DFT results

## L12 VPd3, +1.6% biaxial strain in the (111) plane
DFT (PBEsol) results
remark: not the ground state
magnetic moment: 0.30 μB/atom

## VSn2PtS8 [P-3m1], spins ferromagnetic
hybrid DFT (HSE06) results
magnetic moment: 0.08 μB/atom

## Ru2SiO6 [P2_1]
DFT (r2SCAN) results
magnetic moment: 0.00 μB/atom

## SeO2 (selenium(IV) oxide) [P4_2/mbc]
r²SCAN+rVV10 results
magnetic moment: 0.00 μB/atom

## Ca2CdIrO6 [R-3]
DFT (r2SCAN) results
magnetic moment: 0.00 μB/atom

## Ca2Ni3IrP4 [P-4m2]
DFT (r2SCAN) results
magnetic moment: 0.00 μB/atom

## HfFe6Ge6 [P6/mmm], -2.4% biaxial strain in the (10-10) plane
WC results
magnetic moment: 0.50 μB/atom

## Ag2VF8 [C2/m]
r²SCAN+rVV10 results
magnetic moment: 0.09 μB/atom

## Co7Ag [Fm-3m]
PBEsol+SOC results
magnetic moment: 1.48 μB/atom

## Cr2(SO4)3 (chromium(III) sulphate) [R-3]
optB88-vdW results
remark: in its own antiferromagnetic order
magnetic moment: 0.00 μB/atom

## Ir4Mn [C2/m]
DFT (r2SCAN) results
magnetic moment: 0.00 μB/atom

## MgMn5Rh6 [Immm]
DFT (r2SCAN) results
magnetic moment: 0.00 μB/atom

## BaSnO2 [P2_1/c]
DFT (r2SCAN) results
magnetic moment: 0.00 μB/atom

## C15 LaPt2 [Fd-3m]
revPBE results
magnetic moment: 0.00 μB/atom

## CdNiRhF6 [P-31c]
r²SCAN+U results
magnetic moment: 0.11 μB/atom

## MnSeS [C2/m]
r²SCAN+rVV10 results
magnetic moment: 1.00 μB/atom

## rutile molybdenum dioxide
optB88-vdW results
magnetic moment: 0.65 μB/atom

## MgSc2TaS6 [Imma]
r²SCAN+rVV10 results
magnetic moment: 0.00 μB/atom

## Na3PaU2S6 [C2/m]
DFT (r2SCAN) results
magnetic moment: 0.00 μB/atom

## La2Fe2Ga [Immm]
DFT (r2SCAN) results
magnetic moment: 0.00 μB/atom

## CrRh8Pt2 [C2/m]
DFT (r2SCAN) results
magnetic moment: 0.02 μB/atom

## wurtz-kesterite Ag2ZnSiS4
DFT (r2SCAN) results
magnetic moment: 0.00 μB/atom

## ZnAl2Ge [P4/mmm]
DFT (r2SCAN) results
magnetic moment: 0.00 μB/atom

## Ni2PdSe2 [I4/mmm]
DFT (r2SCAN) results
magnetic moment: 0.00 μB/atom

## Ba3Cr2S6 [R-3c]
DFT (r2SCAN) results
magnetic moment: 0.00 μB/atom

## V3B4 [Immm]
DFT (r2SCAN) results
magnetic moment: 0.00 μB/atom

## MgSb2SiTe6 [P3]
r²SCAN+rVV10 results
magnetic moment: 0.00 μB/atom

## La2Pd6Si [Immm]
DFT (r2SCAN) results
magnetic moment: 0.00 μB/atom

## K2CuMnS4 [Fddd]
DFT (r2SCAN) results
magnetic moment: 0.25 μB/atom

## NiCo2S4 (nickel cobalt sulfide) [Fd-3m]
DFT (r2SCAN) results
magnetic moment: 0.00 μB/atom

## GdTeSe2O [P4/nmm]
DFT (PBEsol) results
magnetic moment: 1.40 μB/atom

## Ca5Lu4Ge10 [Cmmm]
DFT (r2SCAN) results
magnetic moment: 0.00 μB/atom